First-principles data

With PET-OMAD-S (machine-learned potential), we obtain for HfHgAg2STe3 in No. 8 a lowest zone-center optical phonon frequency (negative if imaginary) of 21.47 1/cm. Calculations on Cd2SnO4 in Pbam (+1.5% uniaxial strain along [001]) with r²SCAN yield a lowest zone-center optical phonon frequency (negative if imaginary) of 77.97 1/cm, an orientation-averaged phonon thermal conductivity at 300 K of 6.389 W m⁻¹ K⁻¹ and an average lattice thermal conductivity of the isotopically pure crystal at 300 K of 6.452 W m⁻¹ K⁻¹. Calculations on Zn3HgSeTe3 in No. 38 with GGA-PBEsol yield a lowest zone-center optical phonon frequency (negative if imaginary) of 18.91 1/cm, an orientation-averaged phonon thermal conductivity at 300 K of 2.308 W m⁻¹ K⁻¹ and an average lattice thermal conductivity of the isotopically pure crystal at 300 K of 2.343 W m⁻¹ K⁻¹. Calculations on PbZrCaO5 in No. 2 with r²SCAN yield a lowest zone-center optical phonon frequency (negative if imaginary) of 61.61 1/cm, a mean electronic dielectric constant ε∞ of 4.758 and a zero-frequency electronic refractive index (directional average) of 2.181. With SOGGA, we obtain for Mg2Sn2P3As in C2 a lowest zone-center optical phonon frequency (negative if imaginary) of 69.23 1/cm. With Stillinger-Weber (force field), we obtain for ZnHg3S2Te2 in No. 25 (+1.2% biaxial strain in the (001) plane) a lowest zone-center optical phonon frequency (negative if imaginary) of 41.17 1/cm. Calculations on Ta2BaK2O7 in No. 139 (at 8 GPa) with MACE-MPA-0 (machine-learned potential) yield a lowest zone-center optical phonon frequency (negative if imaginary) of 69.43 1/cm. Calculations on Sn2RbCsO3 in No. 166 (-2.4% biaxial strain in the (10-10) plane, other dimensions held) with HSE yield a lowest zone-center optical phonon frequency (negative if imaginary) of 49.44 1/cm. With GGA-PBEsol, we obtain for WRu in Pmma (on the lattice of WPt) a lowest zone-center optical phonon frequency (negative if imaginary) of 50.41 1/cm. With SevenNet-0+D3(BJ) (machine-learned potential), we obtain for Sc3LaO6 in No. 44 a lowest zone-center optical phonon frequency (negative if imaginary) of -31.54 1/cm. Calculations on MgCaC4 in No. 65 with GGA-PBEsol yield a lowest zone-center optical phonon frequency (negative if imaginary) of -140.0 1/cm, a mean electronic dielectric constant ε∞ of 4.000 and a zero-frequency electronic refractive index (directional average) of 2.000. With optB88-vdW, we obtain for ordered Cd0.5Hg0.5S in No. 115 (at 8 GPa) a lowest zone-center optical phonon frequency (negative if imaginary) of -26.33 1/cm. Calculations on TiMoRu3Ni3 in P4mm with GGA-PBEsol yield a lowest zone-center optical phonon frequency (negative if imaginary) of 127.6 1/cm, a phonon contribution to the basal-plane electrical resistivity at 300 K of 23.20 micro-ohm cm, a phonon-limited resistivity along the c axis at 300 K of 29.45 micro-ohm cm and a mean free path of electrons at 300 K of 5.045 nm. Calculations on Al5Ir3Co3Ge in No. 35 with MACE-MPA-0 (machine-learned potential) yield a lowest zone-center optical phonon frequency (negative if imaginary) of 106.1 1/cm. With r²SCAN, we obtain for Ga3As3Te4Se2 in No. 2 a lowest zone-center optical phonon frequency (negative if imaginary) of -93.42 1/cm. Calculations on Mg3Ba3Sb2AsH3 in No. 146 with r²SCAN yield a lowest zone-center optical phonon frequency (negative if imaginary) of 67.59 1/cm.